First-principles data

hexagonal FeGe in P6/mmm / PBEsol+SOC (remark: other calculations of this phase find no net moment) / net moment m per formula unit: 1.38 μB
Bi₂Ca₆S₉ in P-3m1, #164 / r2SCAN+rVV10 / net moment m per formula unit: 0.00 μB